DFT results

Am2Ge (P-62m) by r2SCAN -> cell volume 245.5 Å³, number of formula units Z 3, volume per atom 27.28 Å³
BaTcO₃Cl₃ (P31c, no. 159) by r2SCAN+rVV10 -> cell volume 370.6 Å³, number of formula units Z 2
HfPtSi (Pnma, no. 62) by PET-OMAD-S (machine-learned potential) -> cell volume (12 atoms) 189.4 Å³, volume per atom 15.78 Å³
Hf₆MnInBi (P6̄, no. 174) by MACE-MPA-0 (machine-learned potential) -> cell volume (9 atoms) 191.8 Å³